Calculated properties

tetragonal AlPSe4 in P-42c, free holes by r²SCAN+SOC => Seebeck coefficient at 600 K (doping 1e+18 per cm³) 607 μV/K, Seebeck coefficient at 600 K (doping 1e+19 per cm³) 410 μV/K, Seebeck coefficient at 600 K (doping 1e+20 per cm³) 226 μV/K, Seebeck coefficient at 600 K (doping 1e+21 per cm³) 93 μV/K
rhombohedral YCu9Ag2 in R-3m by DFT (r2SCAN) => permittivity at 633 nm (ε1) -12, permittivity at 633 nm (ε2) 13
C5H12AlN in P21/c by r²SCAN+rVV10 => energy above hull 210 meV/atom, cohesive energy 4.12 eV/atom, density 1.16 g/cm³
monoclinic Ta7S12 in C2/m by r²SCAN+rVV10 => calculated band gap 0.00 eV